The (110) face of Cs2HgO2 (space group I4/mmm) (6.4 Å film) was studied in HSE06@PBE, where its E_vac − E_CBM equals 1.19 eV.
Within HSE06@PBE, a sheet of In4TeSSe2 (space group Cm) (2 layers) (remark: doubtful) is found to have an E_vac − E_CBM of 4.60 eV.
Within r²SCAN+D3(BJ)-ATM, the (11-20) face of RbO3Br (space group R3m) (6.1 Å film) is found to have an E_vac − E_CBM of 1.97 eV.
The (11-20) face of SrHfCO (space group R3m) (6.9 Å film) was studied in HSE06@PBE, where its E_vac − E_CBM equals 1.76 eV.
Within r²SCAN+D3(BJ), a two-dimensional crystal of 4H-stannic sulfide (2 layers) is found to have an E_vac − E_CBM of 5.28 eV. In experiments on SnS2 (P-3m1), the surface electron affinity is 4.16 eV (single crystal, 300 K, slight surface contamination, possible band bending, XPS and IPES).
Within PBEsol, the (0001) face of hexagonal diamond elemental silicon (9.5 Å film, hydrogen-capped) is found to have an E_vac − E_CBM of 3.82 eV.
The (11-20) surface of SrCd2Sb2 (space group P-3m1) (9.6 Å film) was studied in PBEsol, where its E_vac − E_CBM equals 3.14 eV.
A two-dimensional crystal of ordered Hf0.8Zr0.2Se2 (space group C2/m) (2 layers) was studied in rev-vdW-DF2, where its E_vac − E_CBM equals 5.27 eV.
A two-dimensional crystal of PbZrBr6 was studied in LDA, where its E_vac − E_CBM equals 4.36 eV.
Within PBE, the (11-20) face of ordered In0.5Ga0.5Sb (space group P3m1) (11.1 Å film) is found to have an E_vac − E_CBM of 3.63 eV.
Within rev-vdW-DF2, a two-dimensional crystal of BN (boron nitride) (space group P-6m2) (2 layers) (remark: doubtful) is found to have an E_vac − E_CBM of 1.65 eV. In the lab, BN (cubic, F-43m) shows a surface electron affinity of -0.3 eV.
The (010) face of monoclinic strontium zinc tungstate (8.4 Å film) was studied in r²SCAN, where its E_vac − E_CBM equals 3.48 eV.
The (100) face of Li2CaGeO4 (lithium calcium germanate) (space group I-42m) (12.8 Å film) was studied in PBE+D3(BJ), where its E_vac − E_CBM equals 3.41 eV.
Within PBEsol, the (010) face of LaYSc2O6 (space group Cm) (3.5 Å film) is found to have an E_vac − E_CBM of 2.32 eV.
Within PBE, the (100) face of PdSeS (space group Pca21) (11.7 Å film) is found to have an E_vac − E_CBM of 4.56 eV.
A two-dimensional crystal of ordered In0.5Ga0.5Te (space group P63mc) (2 layers) was studied in LDA (remark: doubtful), where its E_vac − E_CBM equals 4.32 eV.
A two-dimensional crystal of MnS2 (manganese disulphide) (space group P-1) (1 layer) was studied in r²SCAN, where its E_vac − E_CBM equals 5.29 eV.
The (110) surface of chalcopyrite MgSiN2 (space group I-42d) (9.8 Å film) was studied in HSE06@PBE, where its E_vac − E_CBM equals 2.37 eV.
The (10-10) face of KTlCl2 (space group P-3m1) (11.2 Å film) was studied in LDA, where its E_vac − E_CBM equals 2.86 eV.
The (100) surface of HfTiO4 (space group I-4m2) (5.8 Å film) was studied in PW91 (remark: doubtful: the cells may differ in a second way, such as a distortion that only some of them made, so their differences needn't come from the stated change), where its E_vac − E_CBM equals 4.13 eV.
A two-dimensional crystal of CuI (copper monoiodide) (space group P3m1) (4 layers) was studied in PBE+D3(BJ) (remark: doubtful), where its E_vac − E_CBM equals 3.07 eV. In experiments on CuI (F-43m), the surface electron affinity is 3 eV.
Within r²SCAN, the (100) face of MgGeO3 (magnesium metagermanate) (space group C2/m) (18.5 Å film) is found to have an E_vac − E_CBM of 4.86 eV.
The (100) face of rutile germanium(IV) oxide (8.9 Å film) was studied in PBEsol, where its E_vac − E_CBM equals 6.18 eV.
Within HSE03, a (11-20) film of SrAl2Si2 (about 8 Å thick (on the ordered crystal's own axes), with Ca for the outermost Sr) is found to have an E_vac − E_CBM of 3.34 eV.